We ran GGA-PBEsol on Ba2SeTe (R-3m) and found that its calculated largest energy gap near the Fermi level is 1.513 eV and its calculated energy gap between occupied and unoccupied states is 1.513 eV.
We ran r²SCAN on BaTeBr6 (C2/m) and found that its harmonic mean of the directional hole effective masses is 0.352 m_0.
When CoNi2Pt (I-4m2) is calculated with r²SCAN (remark: metallic, and in good metals electrons carry most of the heat), the Debye temperature (ΘD) is 371 K and the theoretical minimum κL is 1.1 W/(m·K).
When SrLaPd2As2 (P-3m1) is calculated with r²SCAN, the principal component of the electric field gradient at the strontium site is -2.34 ×10²¹ V/m², the asymmetry parameter of the electric field gradient at Sr is 0.00, the unsigned quadrupole coupling constant (QCC) of Sr is 17.2 MHz, the highest Sr NQR frequency is 2.87 MHz, the principal component of the electric field gradient at the lanthanum site is -0.96 ×10²¹ V/m² and the asymmetry parameter of the electric field gradient at La is 0.00.